With DFT (PBE), we obtain for tetragonal As2CuTm in P4/nmm, tetragonal an energy of formation of -0.79 eV/atom. Calculations on SnSe, doped with 10^18.5 cm⁻³ Tl, grown at 250 °C with anion share 1 with VASP (PBEsol with hybrid band edges) (remark: an upper limit) yield a log10 of the compensating charge per cm³ of 12. Calculations on orthorhombic AcPbPt2 in Pmma, orthorhombic with r2SCAN+rVV10 yield an energy of formation of -0.88 eV/atom. Calculations on a 2D sheet of BrClNi (bilayer, 180° twist, Cl on top of Cl) with PBEsol+U yield a largest spin moment on one atom of 1.631 μB.